Simulation summary

wurtzite CdTe was studied in r2SCAN meta-GGA, where its unit cell volume equals 141.1 Å³, its number of formula units Z equals 2 and its volume per atom equals 35.28 Å³.

Within r²SCAN+rVV10, Sn2Si3 (space group Imm2) is found to have a cell volume V of 506.8 Å³ and a number of formula units Z of 4.

Within r²SCANh, Zn16Ti7SnO32 (space group C2/m) is found to have a unit cell volume (112 atoms) of 1211 Å³.

Within r2SCAN meta-GGA, MgGe4Se5 (space group C2/m) is found to have a cell volume V of 442.4 Å³, a number of atoms in the cell of 20 and a volume per atom of 22.12 Å³.